Computed values

## orthorhombic SrSeO3 (Pnma), hole carriers
r2SCAN+SOC results
thermopower at 900 K for a doping level of 1e+18 cm⁻³: 820 μV/K
thermopower at 900 K for a doping level of 1e+19 cm⁻³: 621 μV/K
thermopower at 900 K for a doping level of 1e+20 cm⁻³: 423 μV/K
thermopower at 900 K for a doping level of 1e+21 cm⁻³: 224 μV/K

## orthorhombic BaIn2 (Imma), hole carriers
r2SCAN+SOC results
remark: The undoped crystal's own electrons and holes change the coefficient by 10 μV/K or more up to 10²¹ per cm³ at 300 K, up to 10²¹ at 600 K and up to 10²¹ at 900 K, and the second set's often at heavier doping and lower temperature too. Those values hang on the overlap, and on giving electrons and holes the same relaxation time. r2SCAN can close a real gap. HSE06 gives these bands no gap
thermopower at 900 K for a doping level of 1e+18 cm⁻³: 3 μV/K
thermopower at 900 K for a doping level of 1e+19 cm⁻³: 4 μV/K
thermopower at 900 K for a doping level of 1e+20 cm⁻³: 5 μV/K
thermopower at 900 K for a doping level of 1e+21 cm⁻³: 19 μV/K